Calculated properties

Task: estimate the r2SCAN+rVV10 result for CaBr₂·6H₂O (space group P321).
Answer: isochoric heat capacity (50 K) 67 J/(mol K), isochoric heat capacity (100 K) 145 J/(mol K), isochoric heat capacity (200 K) 246 J/(mol K), isochoric heat capacity (298 K) 298 J/(mol K), isochoric heat capacity (600 K) 368 J/(mol K) and isochoric heat capacity (1000 K) 414 J/(mol K)

Q: What does r2SCAN give for IrEuGe₂ (space group Cmcm)?
A: The isochoric heat capacity (50 K) is 42.4 J/(mol K), the isochoric heat capacity (100 K) is 73.6 J/(mol K), the isochoric heat capacity (200 K) is 91.2 J/(mol K), the isochoric heat capacity (298 K) is 96.0 J/(mol K), the isochoric heat capacity (600 K) is 98.8 J/(mol K) and the isochoric heat capacity (1000 K) is 99.6 J/(mol K).

Q: What does r2SCAN give for ordered ZnSe₀.₈S₀.₂ (space group P3m1)?
A: The isochoric heat capacity (50 K) is 15.4 J/(mol K), the isochoric heat capacity (100 K) is 31.8 J/(mol K), the isochoric heat capacity (200 K) is 43.8 J/(mol K), the isochoric heat capacity (298 K) is 47.0 J/(mol K), the isochoric heat capacity (600 K) is 49.2 J/(mol K) and the isochoric heat capacity (1000 K) is 49.6 J/(mol K).

Q: What does r2SCAN give for Na2PbO2 (space group Pbcn)?
A: The isochoric heat capacity (50 K) is 30.5 J/(mol K), the isochoric heat capacity (100 K) is 60.5 J/(mol K), the isochoric heat capacity (200 K) is 95.5 J/(mol K), the isochoric heat capacity (298 K) is 109.0 J/(mol K), the isochoric heat capacity (600 K) is 120.5 J/(mol K) and the isochoric heat capacity (1000 K) is 123.0 J/(mol K).

Q: What does r2SCAN+rVV10 give for sodium hexachlorohafnate (Na2HfCl6) (space group R-3)?
A: The isochoric heat capacity (50 K) is 72.0 J/(mol K), the isochoric heat capacity (100 K) is 143.1 J/(mol K), the isochoric heat capacity (200 K) is 196.2 J/(mol K), the isochoric heat capacity (298 K) is 210.6 J/(mol K), the isochoric heat capacity (600 K) is 220.5 J/(mol K) and the isochoric heat capacity (1000 K) is 223.2 J/(mol K).

Task: estimate the r2SCAN result for lead diselenite (PbSe2O5) (space group P2₁/c).
Answer: isochoric heat capacity (50 K) 52.0 J/(mol K), isochoric heat capacity (100 K) 92.0 J/(mol K), isochoric heat capacity (200 K) 135.2 J/(mol K), isochoric heat capacity (298 K) 158.4 J/(mol K), isochoric heat capacity (600 K) 185.6 J/(mol K) and isochoric heat capacity (1000 K) 194.4 J/(mol K)

Task: estimate the r2SCAN+rVV10 result for ZnGeF₄ (space group C2/c).
Answer: isochoric heat capacity (50 K) 32.4 J/(mol K), isochoric heat capacity (100 K) 73.8 J/(mol K), isochoric heat capacity (200 K) 116.4 J/(mol K), isochoric heat capacity (298 K) 132.0 J/(mol K), isochoric heat capacity (600 K) 144.6 J/(mol K) and isochoric heat capacity (1000 K) 147.6 J/(mol K)

Task: estimate the r2SCAN result for Rb4Ca3H10 (space group I4/mmm).
Answer: isochoric heat capacity (50 K) 95 J/(mol K), isochoric heat capacity (100 K) 155 J/(mol K), isochoric heat capacity (200 K) 235 J/(mol K), isochoric heat capacity (298 K) 287 J/(mol K), isochoric heat capacity (600 K) 367 J/(mol K) and isochoric heat capacity (1000 K) 400 J/(mol K)

Q: What does r2SCAN give for SrCaSn2O6 (space group Pmn21)?
A: The isochoric heat capacity (50 K) is 29 J/(mol K), the isochoric heat capacity (100 K) is 87 J/(mol K), the isochoric heat capacity (200 K) is 163 J/(mol K), the isochoric heat capacity (298 K) is 199 J/(mol K), the isochoric heat capacity (600 K) is 234 J/(mol K) and the isochoric heat capacity (1000 K) is 244 J/(mol K).

Q: What does r2SCAN give for magnesium aluminum boride (MgAlB14) (space group Imma)?
A: The isochoric heat capacity (50 K) is 8 J/(mol K), the isochoric heat capacity (100 K) is 35 J/(mol K), the isochoric heat capacity (200 K) is 118 J/(mol K), the isochoric heat capacity (298 K) is 202 J/(mol K), the isochoric heat capacity (600 K) is 326 J/(mol K) and the isochoric heat capacity (1000 K) is 370 J/(mol K).

Task: estimate the r2SCAN result for SrGe₄O₉ (space group P321).
Answer: isochoric heat capacity (50 K) 43 J/(mol K), isochoric heat capacity (100 K) 106 J/(mol K), isochoric heat capacity (200 K) 195 J/(mol K), isochoric heat capacity (298 K) 249 J/(mol K), isochoric heat capacity (600 K) 315 J/(mol K) and isochoric heat capacity (1000 K) 336 J/(mol K)

Q: What does r2SCAN give for TlBa2(OH)7 (space group C2/c)?
A: The isochoric heat capacity (50 K) is 68 J/(mol K), the isochoric heat capacity (100 K) is 141 J/(mol K), the isochoric heat capacity (200 K) is 224 J/(mol K), the isochoric heat capacity (298 K) is 272 J/(mol K), the isochoric heat capacity (600 K) is 332 J/(mol K) and the isochoric heat capacity (1000 K) is 360 J/(mol K).

Task: estimate the r2SCAN result for pyrite platinum diphosphide (PtP2).
Answer: isochoric heat capacity (50 K) 8.4 J/(mol K), isochoric heat capacity (100 K) 25.2 J/(mol K), isochoric heat capacity (200 K) 50.4 J/(mol K), isochoric heat capacity (298 K) 61.5 J/(mol K), isochoric heat capacity (600 K) 71.1 J/(mol K) and isochoric heat capacity (1000 K) 73.5 J/(mol K)

Task: estimate the r2SCAN result for ZrSrSi₂O₇ (space group C2).
Answer: isochoric heat capacity (50 K) 26 J/(mol K), isochoric heat capacity (100 K) 74 J/(mol K), isochoric heat capacity (200 K) 144 J/(mol K), isochoric heat capacity (298 K) 187 J/(mol K), isochoric heat capacity (600 K) 242 J/(mol K) and isochoric heat capacity (1000 K) 262 J/(mol K)

Q: What does r2SCAN give for La3Sc5O12 (space group Ia-3d)?
A: The isochoric heat capacity (50 K) is 56 J/(mol K), the isochoric heat capacity (100 K) is 168 J/(mol K), the isochoric heat capacity (200 K) is 322 J/(mol K), the isochoric heat capacity (298 K) is 398 J/(mol K), the isochoric heat capacity (600 K) is 468 J/(mol K) and the isochoric heat capacity (1000 K) is 488 J/(mol K).

Q: What does r2SCAN give for strontium lutetium oxide (SrLu2O4) (space group Pnma)?
A: The isochoric heat capacity (50 K) is 28.7 J/(mol K), the isochoric heat capacity (100 K) is 70.0 J/(mol K), the isochoric heat capacity (200 K) is 122.5 J/(mol K), the isochoric heat capacity (298 K) is 145.6 J/(mol K), the isochoric heat capacity (600 K) is 166.6 J/(mol K) and the isochoric heat capacity (1000 K) is 171.5 J/(mol K).

Task: estimate the r2SCAN+rVV10 result for BiN₂F₅ (space group Immm).
Answer: isochoric heat capacity (50 K) 68.8 J/(mol K), isochoric heat capacity (100 K) 114.4 J/(mol K), isochoric heat capacity (200 K) 150.4 J/(mol K), isochoric heat capacity (298 K) 167.2 J/(mol K), isochoric heat capacity (600 K) 184.8 J/(mol K) and isochoric heat capacity (1000 K) 192.0 J/(mol K)

Q: What does r2SCAN+U give for MoMgF₆ (space group R-3)?
A: The isochoric heat capacity (50 K) is 30.4 J/(mol K), the isochoric heat capacity (100 K) is 80.0 J/(mol K), the isochoric heat capacity (200 K) is 138.4 J/(mol K), the isochoric heat capacity (298 K) is 164.8 J/(mol K), the isochoric heat capacity (600 K) is 189.6 J/(mol K) and the isochoric heat capacity (1000 K) is 196.0 J/(mol K).

Q: What does r2SCAN give for CuAsSe (space group Pbcn)?
A: The isochoric heat capacity (50 K) is 25.2 J/(mol K), the isochoric heat capacity (100 K) is 50.1 J/(mol K), the isochoric heat capacity (200 K) is 66.9 J/(mol K), the isochoric heat capacity (298 K) is 71.1 J/(mol K), the isochoric heat capacity (600 K) is 73.8 J/(mol K) and the isochoric heat capacity (1000 K) is 74.4 J/(mol K).

Task: estimate the r2SCAN result for MgCuLaSe₃ (space group P2₁/m).
Answer: isochoric heat capacity (50 K) 55.2 J/(mol K), isochoric heat capacity (100 K) 107.4 J/(mol K), isochoric heat capacity (200 K) 136.8 J/(mol K), isochoric heat capacity (298 K) 143.4 J/(mol K), isochoric heat capacity (600 K) 148.2 J/(mol K) and isochoric heat capacity (1000 K) 148.8 J/(mol K)

Q: What does r2SCAN give for CuMgP2O7 (space group P-1)?
A: The isochoric heat capacity (50 K) is 22 J/(mol K), the isochoric heat capacity (100 K) is 66 J/(mol K), the isochoric heat capacity (200 K) is 135 J/(mol K), the isochoric heat capacity (298 K) is 177 J/(mol K), the isochoric heat capacity (600 K) is 235 J/(mol K) and the isochoric heat capacity (1000 K) is 258 J/(mol K).

Q: What does r2SCAN give for ordered Cs₀.₅Na₀.₅GaH₄ (space group R-3)?
A: The isochoric heat capacity (50 K) is 34.2 J/(mol K), the isochoric heat capacity (100 K) is 51.0 J/(mol K), the isochoric heat capacity (200 K) is 70.2 J/(mol K), the isochoric heat capacity (298 K) is 84.6 J/(mol K), the isochoric heat capacity (600 K) is 112.8 J/(mol K) and the isochoric heat capacity (1000 K) is 130.8 J/(mol K).

Task: estimate the r2SCAN result for Sc4N2S3 (space group C2/m).
Answer: isochoric heat capacity (50 K) 22.5 J/(mol K), isochoric heat capacity (100 K) 81.0 J/(mol K), isochoric heat capacity (200 K) 154.8 J/(mol K), isochoric heat capacity (298 K) 185.4 J/(mol K), isochoric heat capacity (600 K) 213.3 J/(mol K) and isochoric heat capacity (1000 K) 220.5 J/(mol K)

Task: estimate the r2SCAN result for In₂Ca (space group P6₃/mmc).
Answer: isochoric heat capacity (50 K) 32.7 J/(mol K), isochoric heat capacity (100 K) 57.9 J/(mol K), isochoric heat capacity (200 K) 69.9 J/(mol K), isochoric heat capacity (298 K) 72.6 J/(mol K), isochoric heat capacity (600 K) 74.1 J/(mol K) and isochoric heat capacity (1000 K) 74.7 J/(mol K)